Simulation summary

crystal & symmetry & functional & unit-cell volume [Å³] & number of atoms in the cell \\
\hline
ordered Sn₀.₁₈₇₅Si₀.₁₂₅Ge₀.₆₈₇₅ & Pm, No. 6 & DFT-LDA & 376.2 & 16 \\